Computed values

HSE06 gives LiBiCuO3 [P-1] a calculated bandgap of 2.9 eV.

DD-r²SCANH gives HgBe$_7$S$_5$Se$_3$ [P3m1, trigonal] a calculated bandgap of 2.4 eV.

HSE06 gives Cd$_2$CuP$_2$O$_8$ [P$\bar{1}$, triclinic] a calculated bandgap of 4.0 eV.

M06-SX predicts that SnMoSe$_3$Te [Pm, monoclinic] has a calculated bandgap of 0.0 eV.

HSE06 gives a random solid solution of Hg$_{0.5}$Mn$_{0.5}$Se [F$\bar{4}$3m, cubic] a calculated bandgap of 1.3 eV.

r²SCAN+rVV10 gives ThCr2Si2-type SrCo$_2$Si$_2$ [I4/mmm, tetragonal] (-0.5% (001) biaxial strain) a calculated bandgap of 0.0 eV.

r²SCAN+rVV10 gives C15H13MnN2O4 [P-1] a calculated bandgap of 2.3 eV.

HSE06 gives Sr$_2$LuFeO$_6$ [Fm$\bar{3}$m, cubic] (remark: not the ground state; doubtful: two programs disagree under PBEsol) a calculated bandgap of 2.1 eV.

GW (G0W0 from r²SCAN) gives ordered PbSe$_{0.8}$Te$_{0.2}$ [P6$_3$/mmc, hexagonal] a calculated bandgap of 1.3 eV.

HSE06 predicts that sodium tetrafluoroaluminate [Cmcm, orthorhombic] has a calculated bandgap of 9.3 eV.

HSE06 gives Ba2CrTaS6 [R-3m] a calculated bandgap of 1.4 eV.

HSE06 predicts that La2AgAs [Cmcm] has a calculated bandgap of 0.0 eV.

r²SCAN+rVV10 predicts that NaTlGeCl$_4$ [P2$_1$/m, monoclinic] has a calculated bandgap of 3.6 eV.

r²SCAN+rVV10 gives In2GeBi2 [P-1] a calculated bandgap of 0.0 eV.

r²SCAN+U predicts that PbNiCo$_3$O$_8$ [C2/m, monoclinic] has a calculated bandgap of 0.6 eV.

HSE06 predicts that BaLaGaSe4 [P21/m] has a calculated bandgap of 1.9 eV.

r²SCAN+rVV10 predicts that InSiSb [Imm2, orthorhombic] has a calculated bandgap of 0.0 eV.

DD-RSH-CAM predicts that carbon ditelluride [R$\bar{3}$c, rhombohedral] has a calculated bandgap of 1.9 eV.

HSE06 with spin-orbit coupling gives Ag$_7$PbP$_3$S$_{12}$ [P2$_1$/c, monoclinic] (r²SCAN-relaxed geometry) a calculated bandgap of 2.4 eV. Experimentally, Ag7PbP3S12 (monoclinic) has a band gap of 2.09 eV.

r²SCAN+rVV10 gives BaLaAgSe$_3$ [Cmcm, orthorhombic] a calculated bandgap of 1.9 eV.

r²SCAN+rVV10 gives germanium(IV) bromide [P$\bar{1}$, triclinic] (spin-paired calculation) a calculated bandgap of 3.2 eV.

RS-DDH predicts that Ga$_3$PAs$_2$ [P3m1, trigonal] (under uniaxial strain of +1% in the [0001] direction) has a calculated bandgap of 1.3 eV.

LDA predicts that Ca2WInO6 [Fm-3m] (at 8 GPa) has a calculated bandgap of 0.0 eV.

r²SCAN+rVV10 gives Cs$_2$SiBr$_6$ [Fm$\bar{3}$m, cubic] a calculated bandgap of 2.0 eV.